Within Boltzmann equation in r2SCAN+U, NiV3O8 [P1] is found to have a share of the lattice thermal conductivity that is tunnelling between modes at 300 K by the Boltzmann equation in r2SCAN+U of 11.86 % and a mean width of the phonons, as a share of their frequency, at 300 K by the Boltzmann equation in r2SCAN+U of 3.26 %.
Within Boltzmann equation in r2SCAN+U, α-Cu3V2O8 [P-1] is found to have a share of the lattice thermal conductivity that is tunnelling between modes at 300 K by the Boltzmann equation in r2SCAN+U of 15.01 % and a mean width of the phonons, as a share of their frequency, in r2SCAN+U at 300 K of 3.9 %.
9R-barium manganese trioxide was studied in Boltzmann equation in r2SCAN+U, where its share of the lattice thermal conductivity that is tunnelling between modes at 300 K by the Boltzmann equation in r2SCAN+U equals 5.00 % and its mean width of the phonons, as a share of their frequency, at 300 K by the Boltzmann equation in r2SCAN+U equals 1.45 %.
Within Boltzmann equation in r2SCAN+U, gadolinium ferrite (GdFeO3) [Pnma, #62] is found to have a share of the lattice thermal conductivity that is tunnelling between modes at 300 K by the Boltzmann equation in r2SCAN+U of 8.11 % and a mean width of the phonons, as a share of their frequency, in r2SCAN+U at 300 K of 2.4 %.